First-principles data

Rb2ZrSi3O9 in P63/m by r2SCAN → E(VB) − E(VB−1) 0.00 eV
orthorhombic CaSc2O4(001) grown on cubic LaP(100) by r2SCAN+rVV10 with HSE06 band edges → valence band discontinuity ΔE_v (positive if higher in CaSc2O4) -3.26 eV, conduction band discontinuity ΔE_c (positive if higher in CaSc2O4) 1.86 eV
C4H5LiO6 in P21 by r2SCAN+rVV10 → average Li vibrational frequency ω_av 411 1/cm, average H vibrational frequency ω_av 1727 1/cm, average C vibrational frequency ω_av 947 1/cm, average O vibrational frequency ω_av 499 1/cm
CsRbCu2Se2 in P21/m by r2SCAN+rVV10 → calculated E_g (direct) 1.75 eV
Sr(VO)2(PO4)2 in Fdd2 by r2SCAN+U → shear elastic modulus 66.8 GPa, modulus of elasticity in tension 168 GPa, Poisson's ratio σ 0.26, ρ 3.96 g cm⁻³, K 114 GPa, universal anisotropy index A^U 0.65
CaCuP2O7 in P-1 by r2SCAN+U → copper 3d occupation number per atom 9.2, Cu 3d-band center vs. VBM (occupied states) -3.06 eV, phosphorus 3p occupation number per atom 1.1, P 3p-band center vs. VBM (occupied states) -5.33 eV, oxygen 2p occupation number per atom 5.1, O 2p-band center vs. VBM (occupied states) -2.93 eV
MoMnGe in I4/mmm by r2SCAN → real permittivity ε′ at 633 nm 4.8, absorptive part ε_2 of the complex permittivity for 633 nm light 17
HfNiCuIn in F-43m by r2SCAN → density of states at the Fermi level 0.38 per eV per atom
KBaSb in P63/mmc by mBEEF → heat of formation -0.93 eV/atom
Ba5In3 in P4/ncc by r2SCAN → nearest-neighbour spacing d(In–In) 2.83 Å, Ba–In nearest-neighbor distance 3.67 Å
BaY2ZnSe5 in I4/mcm by PBEsol → elastic modulus C13 38.38 GPa, elastic modulus C33 115.6 GPa, elastic modulus C44 26.37 GPa, ν_VRH 0.295, longitudinal sound velocity v_l (polycrystalline) 4.095 km/s, polycrystalline transverse sound velocity 2.209 km/s
K2La6OsI12 in P21/c by r2SCAN+rVV10 → convex hull distance ΔE_hull 7 meV per atom, cohesive energy (E_coh) 4.08 eV/atom, ρ 4.85 g cm⁻³, formation energy per atom including spin-orbit coupling -1.531 eV/atom
Pd3Ag in Imm2 by r2SCAN + spin-orbit coupling → spin magnetization μ₀M 0.13 T
Li4P2S6 in P-3m1 by r2SCAN → ratio of bulk modulus to shear modulus 1.39, v_l 5.78 km/s, S-wave velocity V_S 3.50 km/s, average acoustic velocity 3.87 km/s, characteristic Debye temperature Θ 443 K, minimum lattice thermal conductivity 1.0 W/(m K)
CaWO4 in I41/a, holes by HSE06 + spin-orbit coupling → S at carrier concentration 1e+18 cm⁻³ and T = 900 K 849 uV/K, S at carrier concentration 1e+19 cm⁻³ and T = 900 K 651 uV/K, S at carrier concentration 1e+20 cm⁻³ and T = 900 K 453 uV/K, S at carrier concentration 1e+21 cm⁻³ and T = 900 K 256 uV/K
Ga2Al3N5 in Imm2, silicon dopant on a gallium site, 1 out of 10 by PBEsol → energy of substitution 0.06 eV
Zr2BS in R-3m by r2SCAN → density of states at the Fermi level 0.31 per eV per atom
Sr2PbSnO6 in P21/c, at 4 GPa by HSE06 → lowest optical-branch frequency at the BZ center (negative for an imaginary mode) 86.58 1/cm
Ta5Ru in P4/mmm by r2SCAN → 450 nm reflectance 53 %, 550 nm reflectance 57 %, 633 nm reflectance 61 %, 650 nm reflectance 62 %
Rb3Y3PaSe8 in R-3m by r2SCAN+rVV10 → convex hull distance ΔE_hull 4 meV per atom, cohesive energy (E_coh) 4.89 eV/atom, ρ 4.76 g cm⁻³, formation energy per atom including spin-orbit coupling -1.957 eV/atom
Ba10Bi4O3 in I4/mmm by r2SCAN+rVV10 → u_rms of Ba along c at 298 K 0.128 Å, root-mean-square displacement of barium perpendicular to the c axis at 298 K 0.122 Å, u_rms of Bi along c at 298 K 0.107 Å, root-mean-square displacement of bismuth perpendicular to the c axis at 298 K 0.115 Å, u_rms of O along c at 298 K 0.147 Å, root-mean-square displacement of oxygen perpendicular to the c axis at 298 K 0.107 Å
LiAg2PS4 in I-42m, fluorine dopant on a sulfur site by HSE06 → (+/-) charge transition level above the VBM 1.35 eV, (+/-) charge transition level below the CBM 1.41 eV
RbMnScF6 in P312 by r2SCAN+U → energy separation between the spin-up and spin-down valence band maxima 2.95 eV, conduction band edge splitting ΔE_c between spin channels 0.36 eV
Li3CeY2Te6 in C2/m by r2SCAN+rVV10 → m_e* 0.51 m0